Crystal & Space group & System & Theory & Remark & Result & experiment \\
\hline
SbO₂F & Cc, no. 9 & antimony-site molybdenum, in equilibrium with the phases into which the crystal would decompose & r2SCAN with HSE06 band edges & further charges may be stable & energy of defect formation with the Fermi level at the gap centre -0.70 eV & - \\
Ca₂SrAs₂ & P-3m1, no. 164 & - & r2SCAN+rVV10 and r2SCAN & - & Fröhlich coupling constant α for electrons 1.57; polaron binding energy for electrons 40 meV; electron polaron effective mass 0.97 mₑ; dimensionless Fröhlich hole–phonon coupling constant 1.85; polaronic binding energy of a hole 47 meV; hole effective mass including the polaron correction 1.3 mₑ & - \\
MgSO4 & Pnma & - & r2SCAN & - & average on-site IFC (Mg) 152 N/m; average on-site IFC (S) 1293 N/m; average on-site IFC (O) 387 N/m & - \\
MgLi₂Br₄ & Cmmm, no. 65 & p-type conduction & HSE06 with spin–orbit coupling & - & Seebeck coefficient (1e+18 cm⁻³ doping, 900 K) 792 μV K⁻¹; Seebeck coefficient (1e+19 cm⁻³ doping, 900 K) 594 μV K⁻¹; Seebeck coefficient (1e+20 cm⁻³ doping, 900 K) 397 μV K⁻¹; Seebeck coefficient (1e+21 cm⁻³ doping, 900 K) 206 μV K⁻¹ & - \\
YBaKSi₂O₇ & P2₁/c, no. 14 & silicon-site aluminum, site 4e at 0.33 0.73 0.38 & r2SCAN with HSE06 band edges & - & ε(0/+1) − Ev 0.25 eV; Ec − ε(0/+1) 6.24 eV; ε(-1/0) − Ev 1.15 eV; Ec − ε(-1/0) 5.34 eV & - \\
6R-lead iodide & R-3m, no. 166 & - & r2SCAN+rVV10 & - & pressure dependence ∂νi/∂P of the highest-frequency vibration 4.7 cm-1/GPa; mode Grüneisen parameter γ(ω_max) 0.60; minimum mode Grüneisen parameter for frequencies at or above 50 cm-1 0.6; K0 14 GPa & PbI2 (P-3m1): bulk modulus = 15.3 GPa \\
VK₂Cl₄ & I4/mmm, no. 139 & - & r2SCAN+U+rVV10 & - & energy offset ΔE to the next same-spin valence band 0.00 eV & - \\
Pnma InSbS3(001) on Pnma MoO3(100) & - & - & r2SCAN+rVV10 & - & work of separation W_sep 0.19 J m-2; closest atomic contact across the interface 3.10 Å; interface dipole Δ -0.57 eV & - \\
In₁₁Ni₆La₅(100) surface & Cmmm, no. 65 & terminated by a half-occupied layer of Ni over LaIn₅ & r2SCAN & - & electron work function 3.82 eV & - \\
Sb₂PTe₃I₃ & P31m, no. 157 & - & rev-vdW-DF2 & - & density 5.55 g cm⁻³; energy relative to competing phases 43 meV/atom & - \\
In₈Pd₄Y & I4/mmm, no. 139 & - & r2SCAN & - & ⟨V_Bader⟩(Y) 18.1 Å3; ⟨V_Bader⟩(Pd) 19.7 Å3; ⟨V_Bader⟩(In) 20.8 Å3 & - \\
La12Ni5Bi & Immm & - & r2SCAN & - & electric field gradient Vzz at Bi -13.8 ×10²¹ V/m²; asymmetry parameter of the electric field gradient at Bi 0.13; magnitude of CQ(Bi) 141 MHz; highest-frequency Bi NQR line 23.5 MHz & - \\